DFT results

In the lab, Co (III) shows a standard entropy of 30 J/(mol K). With DFT-r2SCAN, we obtain for ε-cobalt (Co) (space group P4$_1$32, #213) a vib. entropy (50 K) of 2.3 J/(mol K), a vib. entropy (100 K) of 8.9 J/(mol K), a vib. entropy (200 K) of 21.3 J/(mol K), a vib. entropy (298 K) of 30.2 J/(mol K), a vib. entropy (600 K) of 46.9 J/(mol K) and a vib. entropy (1000 K) of 59.5 J/(mol K).

With DFT-r2SCAN, we obtain for tetragonal Ba$_2$Ag$_4$SnGe$_3$ (space group P-4m2, #115) an energy above hull (E$_{hull}$) of 80 meV per atom, a cohesive energy of 3.36 eV per atom, an electronic density of states at the Fermi level N(E$_F$) of 0.44 per eV per atom, a Sommerfeld constant without mass enhancement of 10.3 mJ/(mol K²), a crystal density of 7.21 g/cm^3 and a SOC-corrected formation energy of -0.313 eV per atom.

Calculations on a (001)-cut slab of ErTiGe (about 8 Å thick, with La for the outermost Er) with PBEsol+DMFT yield a Sommerfeld coefficient of 9.045 mJ/(mol K²).

With r²SCAN, harmonic, we obtain for monoclinic strontium indate (SrIn$_2$O$_4$) (space group P2$_1$/c, #14) (element: O) a band-edge frequency ratio f$_{upper}$/f$_{lower}$ of the first phononic bandgap calculated with r2SCAN (1 if no gap exists) of 1.01, a ZPVE (r²SCAN) of 54.2 meV per atom, a vib. entropy (298 K, r2SCAN) of 167.3 J/(mol K), a r2SCAN O-projected mean phonon frequency ⟨ω⟩ of 389 cm-1, a ⟨F⟩_O (r²SCAN) of 162 N/m and a 1D u$_{rms}$(O) at 0 K (r2SCAN) of 0.0594 Å.